DFT results

* alpha-quartz GeO2 in P3_121, germanium vacancy defect: PBE0 (remark: v_Ge(-4) may not be converged; v_Ge can rearrange into a lower defect) metastable trap level Et − Ev (-3/-4) 4.60 eV
* A-La2O3, germanium atom occupying a lanthanum lattice site paired with an yttrium atom occupying a lanthanum lattice site: HSE06 (remark: Ge_La–Y_La(-1) has rearranged away from the named sites; the host may rearrange around Ge_La–Y_La(-1)) metastable trap level Et − Ev (0/-1) 2.72 eV, metastable trap depth Ec − Et (0/-1) 2.59 eV, metastable trap level Et − Ev (-1/-2) 4.85 eV, metastable trap depth Ec − Et (-1/-2) 0.46 eV
* wurtzite GaN in P63mc, Cd on Ga's site next to P on N's site: HSE06 (remark: Cd_Ga–P_N(+4) can rearrange into a lower defect; Cd_Ga–P_N(+4) may not be converged; Cd_Ga–P_N can rearrange into a lower defect) metastable trap level Et − Ev (+4/+3) 0.76 eV, metastable trap depth Ec − Et (+4/+3) 2.43 eV
* β-Ga2O3 in C2/m, titanium atom occupying a gallium lattice site paired with a native oxygen interstitial: r2SCAN metastable trap level Et − Ev (+1/0) 1.65 eV, metastable trap level Et − Ev (0/-1) 1.44 eV